Simulation summary

a Cr(110) coating on LiCl(001) was studied in r2SCAN+rVV10, where its equilibrium interfacial distance d0 equals 2.40 Å.